When IrCo2Ni2 in C2/m, monoclinic is calculated with vdW-DF2, the unit-cell volume (Z = 2) is 126.8 Å³. When Pb3As2O8 in C2 is calculated with PBE+U, the cell volume V (26 atoms) is 422.2 Å³.